compound  symmetry  system  theory  result
PrSc₃B₄O₁₂  C2/c  at 600 K  r2SCAN  cubic forces at classical thermal displacements percent of harmonic 19; four phonon percent of heat carrying phonons scattering 29; tunnelling percent of conductivity 47
triclinic W₂La₂O₉  -  at 300 K  r2SCAN  cubic forces at classical thermal displacements percent of harmonic 14; four phonon percent of heat carrying phonons scattering 8; tunnelling percent of conductivity 26
γ-BaP₂O₆  -  at 600 K  r2SCAN  cubic forces at classical thermal displacements percent of harmonic 18
Al₂O₃  C2/m  at 600 K  r2SCAN  cubic forces at classical thermal displacements percent of harmonic 17; four phonon percent of heat carrying phonons scattering 16; tunnelling percent of conductivity 15
HfNa₂Si₂O₇  P1̄  at 300 K  r2SCAN  cubic forces at classical thermal displacements percent of harmonic 14; four phonon percent of heat carrying phonons scattering 17; tunnelling percent of conductivity 22
MoAlIn₂O₆  R3  at 300 K  r²SCAN+U  cubic forces at classical thermal displacements percent of harmonic 14; four phonon percent of heat carrying phonons scattering 3; tunnelling percent of conductivity 2
SnCuLa₃Se₇  P6₃  at 300 K  r²SCAN+rVV10  cubic forces at classical thermal displacements percent of harmonic 19; four phonon percent of heat carrying phonons scattering 5; tunnelling percent of conductivity 13
PdLa₃O₆  R3̄  at 600 K  r2SCAN  cubic forces at classical thermal displacements percent of harmonic 22; four phonon percent of heat carrying phonons scattering 8; tunnelling percent of conductivity 21
ZnV2O4  I41/a  at 300 K  r²SCAN+U  cubic forces at classical thermal displacements percent of harmonic 17; four phonon percent of heat carrying phonons scattering 4; tunnelling percent of conductivity 1
Mg₄CuO₅  C2/m  at 600 K  r2SCAN  cubic forces at classical thermal displacements percent of harmonic 20; four phonon percent of heat carrying phonons scattering 16; tunnelling percent of conductivity 12
YMoN3  Ama2  at 300 K  r2SCAN  cubic forces at classical thermal displacements percent of harmonic 13; four phonon percent of heat carrying phonons scattering 5; tunnelling percent of conductivity 5
W₂ScYN₆  C2/c  at 300 K  r2SCAN  cubic forces at classical thermal displacements percent of harmonic 13; four phonon percent of heat carrying phonons scattering 4; tunnelling percent of conductivity 4
Ti₂S  Pnnm  at 300 K  r2SCAN  cubic forces at classical thermal displacements percent of harmonic 14; four phonon percent of heat carrying phonons scattering 5; tunnelling percent of conductivity 4
BaGeSe₂  Pmc2₁  at 600 K  r²SCAN+rVV10  cubic forces at classical thermal displacements percent of harmonic 29; four phonon percent of heat carrying phonons scattering 10; tunnelling percent of conductivity 15
quartz-type GeO₂  -  at 300 K  r2SCAN  cubic forces at classical thermal displacements percent of harmonic 15; four phonon percent of heat carrying phonons scattering 22; tunnelling percent of conductivity 3
CdBiS₂Cl  Pnma  at 300 K  r2SCAN  cubic forces at classical thermal displacements percent of harmonic 19; four phonon percent of heat carrying phonons scattering 11; tunnelling percent of conductivity 20
AlNaK₂As₂  Ibam  at 300 K  r²SCAN+rVV10  cubic forces at classical thermal displacements percent of harmonic 23; four phonon percent of heat carrying phonons scattering 10; tunnelling percent of conductivity 5
TaO₂  I4₁/a  at 600 K  r2SCAN  cubic forces at classical thermal displacements percent of harmonic 22; four phonon percent of heat carrying phonons scattering 9
InGaS3  Cmc21  at 600 K  r²SCAN+rVV10  cubic forces at classical thermal displacements percent of harmonic 26; four phonon percent of heat carrying phonons scattering 10; tunnelling percent of conductivity 6
chopinite Mg3(PO4)2  P21/c  at 600 K  r2SCAN  cubic forces at classical thermal displacements percent of harmonic 18; four phonon percent of heat carrying phonons scattering 9; tunnelling percent of conductivity 18
TaCu₂AgSe₄  P4̄2m  at 600 K  r²SCAN+rVV10  cubic forces at classical thermal displacements percent of harmonic 28; four phonon percent of heat carrying phonons scattering 31; tunnelling percent of conductivity 5
SnCa₃H₂  Cmcm  at 600 K  r2SCAN  cubic forces at classical thermal displacements percent of harmonic 27; four phonon percent of heat carrying phonons scattering 19; tunnelling percent of conductivity 20
As₂Te₃O₁₁  P1̄  at 300 K  r²SCAN+rVV10  cubic forces at classical thermal displacements percent of harmonic 14; four phonon percent of heat carrying phonons scattering 9; tunnelling percent of conductivity 12
V₃Ba₂O₉  P2₁  at 300 K  r²SCAN+U  cubic forces at classical thermal displacements percent of harmonic 15; four phonon percent of heat carrying phonons scattering 23; tunnelling percent of conductivity 43
LaPS₄  I4₁/acd  at 300 K  r²SCAN+rVV10  cubic forces at classical thermal displacements percent of harmonic 17; four phonon percent of heat carrying phonons scattering 6; tunnelling percent of conductivity 10
AuIn5Te8  C2  at 600 K  r²SCAN+rVV10  cubic forces at classical thermal displacements percent of harmonic 29; four phonon percent of heat carrying phonons scattering 34; tunnelling percent of conductivity 26
3R-MoSeS  R3m  at 300 K  r²SCAN+rVV10  cubic forces at classical thermal displacements percent of harmonic 12; four phonon percent of heat carrying phonons scattering 1; tunnelling percent of conductivity 0.00
Sr4Zr4O11  P1  at 300 K  r2SCAN  cubic forces at classical thermal displacements percent of harmonic 15; four phonon percent of heat carrying phonons scattering 14; tunnelling percent of conductivity 32
ZrTe₅  Cmcm  at 300 K  r²SCAN+rVV10  cubic forces at classical thermal displacements percent of harmonic 19; four phonon percent of heat carrying phonons scattering 11; tunnelling percent of conductivity 4
AlCa₂GeP  P2₁/m  at 600 K  r2SCAN  cubic forces at classical thermal displacements percent of harmonic 28; four phonon percent of heat carrying phonons scattering 25; tunnelling percent of conductivity 25
GdCsP₄O₁₂  P2₁/c  at 600 K  r2SCAN  cubic forces at classical thermal displacements percent of harmonic 19; four phonon percent of heat carrying phonons scattering 28; tunnelling percent of conductivity 57
WCrGaO₆  P4₂nm  at 600 K  r²SCAN+U  cubic forces at classical thermal displacements percent of harmonic 19; four phonon percent of heat carrying phonons scattering 8; tunnelling percent of conductivity 15